Rb4CuAlTe4 (I222); HSE06 hybrid DFT; calculated direct band gap: 2.78 eV
Rb2Pt3Se4 (Fmmm); HSE06 hybrid DFT; calculated direct band gap: 2.04 eV
CsKBe2O3 (C2/m); HSE06 hybrid DFT; calculated direct band gap: 3.51 eV
AuAlO2 (R-3m); r2SCANh; calculated direct band gap: 2.74 eV; density: 9.61 g/cm3; signed distance to the hull of all other phases (positive above): 14 meV atom⁻¹
RbNbBr6 (R-3); HSE06 hybrid DFT; calculated direct band gap: 2.44 eV
LiAlC (R-3m); HSE06 hybrid DFT; calculated direct band gap: 2.58 eV
K2NaPuF6 (Fm-3m); HSE06 hybrid DFT; calculated direct band gap: 3.25 eV
Pb2(BO3)I (P321); HSE06 hybrid DFT; calculated direct band gap: 4.04 eV